DFT results

PBEsol+DMFT predicts that the nickel selenide NiSe [R-3m] has an electronic specific heat coefficient of 4.650 mJ/(mol K²).

PBEsol+DMFT gives the Sr-Rh-Ni compound Sr2Rh2Ni [Immm] an electronic specific heat coefficient of 14.790 mJ/(mol K²).

PBEsol+DMFT gives the hafnium cobalt phosphide HfCo2P2 [P-3m1] an electronic specific heat coefficient of 13.030 mJ/(mol K²).

PBEsol+DMFT gives the vanadium gallium carbide V2GaC [P63/mmc] (+2% (0001) biaxial strain, out-of-plane dimension fixed) an electronic specific heat coefficient of 6.676 mJ/(mol K²).

PBEsol+DMFT predicts that D022 VPt3 [I4/mmm] has an electronic specific heat coefficient of 17.316 mJ/(mol K²).

PBEsol+DMFT gives the Ti-Al compound TiAl2 [I41/amd] ((001)-plane biaxial strain: +1.5%) an electronic specific heat coefficient of 2.718 mJ/(mol K²).

PBEsol+DMFT gives the (0001) surface of NiSnSb [R-3m] (21.1 Å film) an electronic specific heat coefficient of 4.287 mJ/(mol K²).

PBEsol+DMFT predicts that the Pd-Sn compound Pd3Sn [I4/mmm] has an electronic specific heat coefficient of 2.844 mJ/(mol K²).